tetragonal TaP (space group I4₁md, tetragonal) was studied in HISS+SOC, where its volume of the conventional unit cell (8 atoms) equals 123.5 Å³ and its volume per atom equals 15.44 Å³.
Within r2SCAN, Co4CuIn3 (space group P3m1) is found to have a volume of the conventional unit cell (8 atoms) of 124.3 Å³.
orthorhombic La₂Ni₂In (space group Pbam, orthorhombic) was studied in r2SCAN, where its volume of the conventional unit cell (Z = 4) equals 457.4 Å³.
Within r2SCAN, MgF2 (space group I4/m) is found to have a volume of the conventional unit cell (24 atoms) of 321.8 Å³.